formula, symmetry, theory, result
ScInN2, P-3m1, r²SCAN, cell volume V 143.9 Å³; number of atoms in the cell 12; volume per atom 11.99 Å³
CdHg3As8, C222, r²SCAN, unit-cell volume (24 atoms) 622.5 Å³
Rb3NiO2, P3121, r²SCAN, unit cell volume (18 atoms) 437.9 Å³
orthorhombic KRh(CN)2, No. 38, r²SCAN, cell volume V 200.4 Å³; number of formula units Z 2
hexagonal NaBaP (sodium barium phosphide), No. 189, HSE06, unit-cell volume 255.1 Å³; number of atoms in the cell 9
Sr3Cu2Sc2O5S2, I4/mmm, LAK, unit cell volume 442.7 Å³; number of formula units Z 2; volume per atom 15.81 Å³
RuCu3Al6, P3m1, PBEsol, conventional cell volume 147.7 Å³; number of atoms in the cell 10
orthorhombic PbCd2Se3 (lead cadmium selenide), No. 44, PBEsol, conventional cell volume 376.1 Å³; number of atoms in the cell 12; volume per atom 31.34 Å³